| Crystal | Symmetry | Case | Method | Remark | Result |
|---|---|---|---|---|---|
| YPt | Cmcm, No. 63 | - | PBEsol | - | lowest optical phonon at the zone centre (negative if imaginary) 76.96 cm⁻¹; electron-phonon coupling constant λ 0.308; electrons' mean free path at 300 K 8.311 nm |
| Be2Ge2As3P | C2, No. 5 | - | r²SCAN | signs depend on the cell's orientation | piezoelectric stress coefficient (e34) -0.11 C/m²; piezoelectric stress coefficient (e36) -0.08 C/m² |
| CaZn3Fe8O16 | C2 | - | HSE06 | - | volume 11.0 Å³/atom |
| Ba5Sr3Ca2Zn2 | I4mm, No. 107 | ordering with I4mm symmetry, 53% of pairs unlike | HSE12s+SOC | doubtful: it includes the strain energy of another functional's geometry | energy relative to the Imm2 order 11.67 meV/atom |